Ni3 Y1 Zn9 in C2/m, No. 12 / DFT (r2SCAN) / shear modulus of elasticity: 51.2 GPa / Young's modulus: 134 GPa / Poisson ratio (ν): 0.31 / crystal density: 7.76 g cm⁻³ / bulk modulus (K): 117 GPa / universal anisotropic index: 0.76
francium oxide in Pnma, No. 62 / r2SCAN+rVV10 / shear modulus of elasticity: 6 GPa / Young's modulus: 17 GPa
ternary skutterudite Co2Sn3Se3 / DFT (r2SCAN) / shear modulus of elasticity: 61.4 GPa / Young's modulus: 150 GPa / Poisson ratio (ν): 0.22 / crystal density: 7.11 g cm⁻³ / bulk modulus (K): 90.6 GPa / universal anisotropic index: 0.19
La5 Mg6 Y1 in Cmmm, No. 65 / DFT (r2SCAN) / shear modulus of elasticity: 20.7 GPa / Young's modulus: 51.9 GPa / Poisson ratio (ν): 0.25 / crystal density: 4.16 g cm⁻³ / bulk modulus (K): 35.2 GPa / universal anisotropic index: 2.9